When BaMgPdSn2 (space group #119) is calculated with r²SCAN, the Vzz at the Ba nucleus is 2.16 ×10²¹ V/m², the asymmetry parameter of the electric field gradient at Ba is 0.00, the unsigned quadrupole coupling constant (QCC) of Ba is 12.3 MHz, the highest-frequency Ba NQR line is 6.17 MHz, the Vzz at the Mg nucleus is -0.30 ×10²¹ V/m² and the asymmetry parameter of the electric field gradient at Mg is 0.00.
We ran r2SCAN+rVV10 on C24H30F8N2O6 (space group #2) and found that its Vzz at the N nucleus is -8.70 ×10²¹ V/m², its asymmetry parameter of the electric field gradient at N is 0.37, its unsigned quadrupole coupling constant (QCC) of N is 4.30 MHz and its highest-frequency N NQR line is 3.62 MHz.